Calculated properties

r2SCAN predicts that the La-Mg-Zn compound LaMg7Zn5 (Imm2, no. 44) has a (1/ρ)(dρ/dT) at room temperature of 0.36 % per K, an electrical resistivity at 77 K of 2.4 μΩ·cm, a resistivity of a 8 nm nanowire along the most favorable of the three axes at room temperature of 16 μΩ·cm, a current-weighted average electron MFP ⟨ℓ⟩ at room temperature of 15 nm, a τ_Drude (300 K) of 17 fs and a Wiedemann–Franz electronic thermal conductivity at room temperature of 52 W/m-K. r2SCAN predicts that the Ca-Mg-Pd compound Ca2MgPd2 (Immm, no. 71) has a (1/ρ)(dρ/dT) at room temperature of 0.36 % per K, an electrical resistivity at 77 K of 1.3 μΩ·cm, a resistivity of a 8 nm nanowire along the most favorable of the three axes at room temperature of 18 μΩ·cm, a current-weighted average electron MFP ⟨ℓ⟩ at room temperature of 21 nm, a τ_Drude (300 K) of 26 fs and a Wiedemann–Franz electronic thermal conductivity at room temperature of 100 W/m-K. r2SCAN gives Nb4CoP (niobium cobalt phosphide) (P4/mcc, no. 124) a (1/ρ)(dρ/dT) at room temperature of 0.37 % per K, an electrical resistivity at 77 K of 15 μΩ·cm, a resistivity of a 8 nm nanowire along the most favorable of the three axes at room temperature of 110 μΩ·cm, a current-weighted average electron MFP ⟨ℓ⟩ at room temperature of 2.1 nm, a τ_Drude (300 K) of 7.6 fs and a Wiedemann–Franz electronic thermal conductivity at room temperature of 6.4 W/m-K. r2SCAN gives Ti2Ir3In2 (R-3m) a (1/ρ)(dρ/dT) at room temperature of 0.36 % per K, an electrical resistivity at 77 K of 3.1 μΩ·cm, a resistivity of a 8 nm nanowire along the most favorable of the three axes at room temperature of 36 μΩ·cm, a current-weighted average electron MFP ⟨ℓ⟩ at room temperature of 12 nm, a τ_Drude (300 K) of 19 fs and a Wiedemann–Franz electronic thermal conductivity at room temperature of 38 W/m-K. r2SCAN gives ordered Mg0.5Zn0.5Ag (Fm-3m, no. 225) a (1/ρ)(dρ/dT) at room temperature of 0.35 % per K, an electrical resistivity at 77 K of 0.97 μΩ·cm, a resistivity of a 8 nm nanowire along the most favorable of the three axes at room temperature of 15 μΩ·cm, a current-weighted average electron MFP ⟨ℓ⟩ at room temperature of 19 nm, a τ_Drude (300 K) of 13 fs and a Wiedemann–Franz electronic thermal conductivity at room temperature of 150 W/m-K. r2SCAN gives the Sr-Bi compound Sr4Bi3 (I-43d, no. 220) a (1/ρ)(dρ/dT) at room temperature of 0.34 % per K, an electrical resistivity at 77 K of 40 μΩ·cm, a resistivity of a 8 nm nanowire along the most favorable of the three axes at room temperature of 240 μΩ·cm, a current-weighted average electron MFP ⟨ℓ⟩ at room temperature of 4.2 nm, a τ_Drude (300 K) of 8.8 fs and a Wiedemann–Franz electronic thermal conductivity at room temperature of 4.2 W/m-K. PBEsol with spin–orbit coupling predicts that the Mg-Rh-Ga-Sn compound Mg2Rh4GaSn (P4/mmm, no. 123) has a (1/ρ)(dρ/dT) at room temperature of 0.37 % per K, an electrical resistivity at 77 K of 0.63 μΩ·cm, a resistivity of a 8 nm nanowire along the most favorable of the three axes at room temperature of 33 μΩ·cm, a current-weighted average electron MFP ⟨ℓ⟩ at room temperature of 56 nm, a τ_Drude (300 K) of 60 fs and a Wiedemann–Franz electronic thermal conductivity at room temperature of 170 W/m-K. r2SCAN gives Zr2IrSi2 (zirconium iridium silicide) (P4/mbm, no. 127) a (1/ρ)(dρ/dT) at room temperature of 0.38 % per K, an electrical resistivity at 77 K of 11 μΩ·cm, a resistivity of a 8 nm nanowire along the most favorable of the three axes at room temperature of 62 μΩ·cm, a current-weighted average electron MFP ⟨ℓ⟩ at room temperature of 4.2 nm, a τ_Drude (300 K) of 12 fs and a Wiedemann–Franz electronic thermal conductivity at room temperature of 9.4 W/m-K. r2SCAN predicts that tetragonal GeP has a (1/ρ)(dρ/dT) at room temperature of 0.39 % per K, an electrical resistivity at 77 K of 0.68 μΩ·cm, a resistivity of a 8 nm nanowire along the most favorable of the three axes at room temperature of 15 μΩ·cm, a current-weighted average electron MFP ⟨ℓ⟩ at room temperature of 18 nm, a τ_Drude (300 K) of 11 fs and a Wiedemann–Franz electronic thermal conductivity at room temperature of 110 W/m-K. r2SCAN predicts that rock-salt SnAs (Fm-3m) has a (1/ρ)(dρ/dT) at room temperature of 0.35 % per K, an electrical resistivity at 77 K of 1.7 μΩ·cm, a resistivity of a 8 nm nanowire along the most favorable of the three axes at room temperature of 16 μΩ·cm, a current-weighted average electron MFP ⟨ℓ⟩ at room temperature of 10 nm, a τ_Drude (300 K) of 6.7 fs and a Wiedemann–Franz electronic thermal conductivity at room temperature of 78 W/m-K. PBEsol with spin–orbit coupling gives NaBi (P4/mmm) a (1/ρ)(dρ/dT) at room temperature of 0.34 % per K, an electrical resistivity at 77 K of 5.1 μΩ·cm, a resistivity of a 8 nm nanowire along the most favorable of the three axes at room temperature of 22 μΩ·cm, a current-weighted average electron MFP ⟨ℓ⟩ at room temperature of 8.6 nm, a τ_Drude (300 K) of 7.2 fs and a Wiedemann–Franz electronic thermal conductivity at room temperature of 33 W/m-K. PBEsol with spin–orbit coupling predicts that HfTiN2 (R-3m) has a (1/ρ)(dρ/dT) at room temperature of 0.43 % per K, an electrical resistivity at 77 K of 1.6 μΩ·cm, a resistivity of a 8 nm nanowire along the most favorable of the three axes at room temperature of 25 μΩ·cm, a current-weighted average electron MFP ⟨ℓ⟩ at room temperature of 4.3 nm, a τ_Drude (300 K) of 5.4 fs and a Wiedemann–Franz electronic thermal conductivity at room temperature of 42 W/m-K.